First-principles data

Calculations on tetragonal GeSi5N8 (space group No. 82) with rev-vdW-DF2 yield a volume of the conventional unit cell (28 atoms) of 281.5 Å³ and a volume per atom of 10.05 Å³.

Calculations on rock-salt ZrC with PBEsol yield a volume of the conventional unit cell (8 atoms) of 101.4 Å³.

With LDA, we obtain for trigonal Al2NAs (space group No. 156) a volume of the conventional unit cell (Z = 1) of 62.06 Å³ and a volume per atom of 15.52 Å³.

Calculations on double perovskite Ba2ScSbO6 with r2SCAN yield a volume of the conventional unit cell (40 atoms) of 557.1 Å³.

Calculations on Nb4B7C (space group P-6m2) with PET-OMAD-S (machine-learned potential) yield a volume of the conventional unit cell (12 atoms) of 114.4 Å³ and a volume per atom of 9.536 Å³.

With MACE-MPA-0 (machine-learned potential), we obtain for La4IrSeS2 (space group P2/m) a volume of the conventional unit cell of 215.9 Å³, a number of atoms in the cell of 8 and a volume per atom of 26.98 Å³.

With LDA, we obtain for hexagonal Zr2CAs (space group No. 194) a volume of the conventional unit cell of 126.2 Å³ and a number of formula units Z of 2.

Calculations on tetragonal Cs2CrIF6 (space group No. 139) with r2SCAN+U yield a volume of the conventional unit cell of 423.8 Å³ and a number of atoms in the cell of 20.

With PBEsol, we obtain for Cd3Sn2Se2Te3 (space group R3m) a volume of the conventional unit cell (hexagonal axes) of 796.4 Å³, a number of formula units Z of 3 and a volume per atom of 26.55 Å³.

With r2SCAN+rVV10, we obtain for orthorhombic Cs2Bi2ZnSe5 (space group No. 62) a volume of the conventional unit cell of 1304 Å³, a number of atoms in the cell of 40 and a volume per atom of 32.59 Å³.

With PBEsol, we obtain for monoclinic AgHgPS3 (space group No. 9) a volume of the conventional unit cell (24 atoms) of 503.8 Å³ and a volume per atom of 20.99 Å³.

With optB86b-vdW, we obtain for monoclinic InI3 (space group No. 12) a volume of the conventional unit cell (16 atoms) of 753.1 Å³.

With SCAN+rVV10, we obtain for orthorhombic Zr2TaNbGe2 (space group No. 71) a volume of the conventional unit cell (12 atoms) of 219.1 Å³ and a volume per atom of 18.26 Å³.

Calculations on CaMgAgN (space group F-43m) with PBEsol yield a volume of the conventional unit cell (16 atoms) of 268.5 Å³ and a volume per atom of 16.78 Å³.

With r2SCAN, we obtain for monoclinic Ta2TcRhAs2 (space group No. 11) a volume of the conventional unit cell of 184.4 Å³ and a number of atoms in the cell of 12.

Calculations on cubic NbPtIn (space group No. 216) with r2SCAN-L yield a volume of the conventional unit cell of 246.0 Å³ and a number of formula units Z of 4.

Calculations on hexagonal WReCN (space group No. 194) with r2SCAN yield a volume of the conventional unit cell (Z = 4) of 167.8 Å³.

With MS-PBEl, we obtain for tetragonal Rh8PdPt (space group No. 83) a volume of the conventional unit cell (Z = 1) of 138.7 Å³.

Calculations on hexagonal LaYO3 (space group No. 187) with TM yield a volume of the conventional unit cell of 103.2 Å³, a number of atoms in the cell of 5 and a volume per atom of 20.63 Å³.

Calculations on orthorhombic NbMnP (space group No. 62) with r2SCAN yield a volume of the conventional unit cell of 161.8 Å³ and a number of formula units Z of 4.

With PET-OMAD-S (machine-learned potential), we obtain for rhombohedral Zn2Cd3S3Te2 (space group No. 160) a volume of the conventional unit cell (hexagonal axes) of 778.7 Å³, a number of atoms in the cell of 30 and a volume per atom of 25.96 Å³.

Calculations on monoclinic Ba2SrIn2As4 (space group No. 12) with HSE06 yield a volume of the conventional unit cell of 544.8 Å³ and a number of atoms in the cell of 18.

Calculations on Hf6BiSb (space group P-6m2) with PBE yield a volume of the conventional unit cell of 176.8 Å³ and a number of atoms in the cell of 8.

With PBEsol, we obtain for NaGaHfTe4 (space group Cm) a volume of the conventional unit cell (Z = 2) of 439.6 Å³.